Calculations on Sr3CaNb2O9 [P21/c] with r2SCAN yield an enthalpy of formation of -3.24 eV/atom.

Calculations on AlCoFeNb [F-43m] with r2SCAN yield a largest spin magnetic moment in an atom-centered sphere of 1.55 Bohr magnetons.

Calculations on InCu4Re [F-43m] (on the lattice of MnCu4In) with PBEsol yield a lowest ω_opt(Γ) (< 0 if imaginary) of 68.13 cm-1.

With r2SCAN, we obtain for K2CaAs2O7 [P21/c] an enthalpy of formation of -2.07 eV/atom.

Calculations on CuCeS2 [P2_1/c] (at 300 K) with r2SCAN yield a phonon thermal conductivity of 1.1 W/m-K, a phonon thermal conductivity of the isotopically pure crystal of 1.1 W/m-K, a lattice contribution to the thermal conductivity with 100 nm grains of 0.89 W/m-K, a lattice heat diffusivity of 0.58 mm²/s, a constant-volume heat capacity of 1.92 MJ/(m³ K) and a heat-capacity-weighted anharmonic linewidth-to-frequency ratio in percent of 6.6.

Calculations on MgZn5CdO7 [Cm] with AM05 (remark: doubtful: it includes the strain energy of another functional's geometry) yield an enthalpy of mixing ΔH_mix from the Imm2 end members MgZn6O7 and MgCd6O7 of 7.753 meV atom⁻¹.

With r2SCAN, we obtain for Zr3Co8Cu [R3m] (no spin) a density of 8.77 g/cm3, an E_coh per atom of 4.94 eV/atom and a Fermi-level density of states of 0.94 per eV per atom.

With r2SCAN, we obtain for MgPd5In2 [I4/mmm] a V/N of 16.4 Å^3/atom.

Calculations on Bi2SmO4Br [P4/mmm] (at 300 K) with r2SCAN yield a single-grain lattice thermal conductivity κl (a axis, 100 nm grain) of 6.7 W/m-K, a lattice thermal conductivity along the b axis within a single 100 nm grain of 6.7 W/m-K and a lattice thermal conductivity κL of an individual 100 nm crystallite along the c axis of 0.79 W/m-K.

With r2SCAN with HSE06 band edges, we obtain for S at the P position in Cd3Ag2P10 [R3m] (site 9b at 0.18 0.82 0.24) an unpaired electron count at charge +1 of 0.00, an unpaired electron count at charge 0 of 1 and an unpaired electron count at charge -1 of 0.00.

With r2SCAN, we obtain for Ag3As2Se4 [C2/c] a distance between the nearest arsenic and selenium atoms of 2.38 Å and a distance between the nearest silver and selenium atoms of 2.60 Å.

Calculations on CB electrons in antifluorite Rb2Se with HSE06 + spin-orbit coupling yield a Seebeck coefficient at 300 K and a carrier concentration of 1e+18 cm⁻³ of -351 μV K⁻¹, a Seebeck coefficient at 300 K and a carrier concentration of 1e+19 cm⁻³ of -166 μV K⁻¹ and a Seebeck coefficient at 300 K and a carrier concentration of 1e+20 cm⁻³ of -47 μV K⁻¹.